Computed values

1. MgMnPt4Au2N2 (I4/mmm): PBEsol (remark: not the ground state) lowest optical phonon at the zone centre (negative if imaginary) 40.85 cm⁻¹
2. B2 AlRu, (110) in-plane biaxial strain of -0.75%: LDA lowest optical phonon at the zone centre (negative if imaginary) 323.8 cm⁻¹
3. Rb2PBr5 (I4mm): BLYP+D3(BJ) lowest optical phonon at the zone centre (negative if imaginary) 21.73 cm⁻¹
4. Cd2Zn2SSe3 (P3m1): HSE06 lowest optical phonon at the zone centre (negative if imaginary) 31.80 cm⁻¹
5. TiS2 (Pbca): PBEsol lowest optical phonon at the zone centre (negative if imaginary) 80.05 cm⁻¹
6. MoP (P-6m2), +2.25% shear strain between [11-20] and [1-100]: vdW-DF-C09 lowest optical phonon at the zone centre (negative if imaginary) 409.7 cm⁻¹
7. Zr4CN3 (Pm-3m): MACE-MPA-0 (machine-learned potential) lowest optical phonon at the zone centre (negative if imaginary) 150.0 cm⁻¹
8. K2TlAsCl6 (R3), +1.6% biaxial strain in the (11-20) plane, other dimensions held: HSE06 lowest optical phonon at the zone centre (negative if imaginary) 26.55 cm⁻¹
9. InZnRh2 (P4/mmm): HSE12s lowest optical phonon at the zone centre (negative if imaginary) 138.1 cm⁻¹
10. Cu4SrP2 (R-3m), in the unit cell of BaCu4P2: r2SCAN lowest optical phonon at the zone centre (negative if imaginary) 46.61 cm⁻¹
11. Heusler TiRu2Ga (Fm-3m): HSE06 lowest optical phonon at the zone centre (negative if imaginary) 187.4 cm⁻¹
12. Ga2InP2As (I-4m2): PBEsol lowest optical phonon at the zone centre (negative if imaginary) 69.47 cm⁻¹
13. GaW2P (P4mm): r2SCAN lowest optical phonon at the zone centre (negative if imaginary) 129.2 cm⁻¹
14. CoNbO3 (R-3): r2SCAN (remark: not the ground state) lowest optical phonon at the zone centre (negative if imaginary) 128.2 cm⁻¹
15. SnCaSr (F-43m): HSE06 lowest optical phonon at the zone centre (negative if imaginary) 120.8 cm⁻¹
16. HgMgS2 (R-3m): PBEsol+D3(BJ) lowest optical phonon at the zone centre (negative if imaginary) 79.39 cm⁻¹, mean electronic relative permittivity 6.245, long-wavelength refractive index (mean over directions) 2.499, birefringence (extraordinary less ordinary index) 0.940
17. InS (R-3m), shear strain of +4.5% between the [11-20] and [0001] directions: LDA lowest optical phonon at the zone centre (negative if imaginary) 44.93 cm⁻¹
18. AgBS2 (I-42d): PET-OMat-S+D3(BJ) (machine-learned potential) lowest optical phonon at the zone centre (negative if imaginary) 19.74 cm⁻¹
19. PbRhMnTi (F-43m): HSE06 lowest optical phonon at the zone centre (negative if imaginary) 185.6 cm⁻¹
20. PtCr3Hf2 (R-3m): PBEsol lowest optical phonon at the zone centre (negative if imaginary) 95.49 cm⁻¹
21. anti-ThCr2Si2-type BiLa2O2: SevenNet-l3i5 (machine-learned potential) lowest optical phonon at the zone centre (negative if imaginary) 52.86 cm⁻¹
22. Zn5Se4Te (I-4m2), (100) in-plane biaxial strain of -1%: HSE06 lowest optical phonon at the zone centre (negative if imaginary) 47.89 cm⁻¹
23. NiSc2Mg2 (I4/mmm), (001) in-plane biaxial strain of -1%: r2SCAN lowest optical phonon at the zone centre (negative if imaginary) 119.3 cm⁻¹
24. TaTi2C3 (P-3m1): r2SCAN lowest optical phonon at the zone centre (negative if imaginary) 131.6 cm⁻¹